DFT results

According to Meep, on r2SCAN+rVV10 with the gap of HSE06, PbSe3 (P21/m) has a wire-grid polarizer extinction ratio at 193 nm of 13.3 dB and a TM transmittance of the wire-grid polarizer at 193 nm of 26 %.
At the Meep, on r2SCAN+U with the gap of HSE06 level, Ti2VO5 (C2/c, no. 15) shows a wire-grid polarizer extinction ratio at 193 nm of 54.0 dB and a TM transmittance of the wire-grid polarizer at 193 nm of 28 %.